DFT-LDA predicts that trigonal ZnS (space group P3m1, no. 156) has a cell volume of 298.9 Å³, a number of formula units Z of 8 and a volume per atom of 18.68 Å³.
DFT (r2SCAN) predicts that trigonal Mg5CdBi4 (space group P3m1, no. 156) has a cell volume (10 atoms) of 280.5 Å³.
hybrid DFT (HSE06) predicts that monoclinic Nb5Ga (space group P2/m, no. 10) has a cell volume of 104.0 Å³, a number of formula units Z of 1 and a volume per atom of 17.34 Å³.
DFT (PBE) gives tetragonal LaAgOS (space group P4/nmm, no. 129) a cell volume of 152.2 Å³ and a number of atoms in the cell of 8.
DFT (r2SCAN) predicts that hexagonal CaIr2 (space group P6_3/mmc, no. 194) has a cell volume (Z = 4) of 212.3 Å³ and a volume per atom of 17.69 Å³.
r2SCAN+D3(BJ) predicts that orthorhombic V2S5 (space group Pmmn, no. 59) has a cell volume (14 atoms) of 342.4 Å³.
Stillinger-Weber (force field) predicts that rhombohedral CdHgTe2 (space group R3m, no. 160) has a cell volume (hexagonal axes, 12 atoms) of 406.1 Å³ and a volume per atom of 33.84 Å³.
DFT (PBE) gives 1T-NiTe2 a cell volume (3 atoms) of 72.01 Å³.
DFT-LDA predicts that cubic AuPF6 (space group Fm-3m, no. 225) has a cell volume of 514.5 Å³, a number of atoms in the cell of 32 and a volume per atom of 16.08 Å³.
DFT (PBE) predicts that orthorhombic RuNiCu2 (space group Pmm2, no. 25) has a cell volume of 49.14 Å³ and a number of formula units Z of 1.
DFT (r2SCAN) gives CoNi3Al4 (space group P4/mmm) a cell volume (8 atoms) of 93.36 Å³ and a volume per atom of 11.67 Å³.
DFT (r2SCAN) gives cubic MgInCu4 (space group F-43m, no. 216) a cell volume (24 atoms) of 340.6 Å³.